formula & space group & method & result \\
\hline
Hg$_2$UO$_4$ & P2/m & r2SCAN+rVV10 & conventional cell volume 119.1 Å³; number of atoms in the cell 7 \\
Ti$_4$Mo$_3$Ir & Pmmm & r2SCAN+rVV10 & unit-cell volume 122.1 Å³; number of atoms in the cell 8 \\